Simulation summary

Calculations on Sr3TiAl2O9 (P-3m1) with DFT-r2SCAN yield a conventional cell volume (Z = 1) of 169.4 Å³.
Calculations on HgZn3S2Te2 (P3m1) with Stillinger-Weber (force field) yield a cell volume of 406.1 Å³ and a number of formula units Z of 2.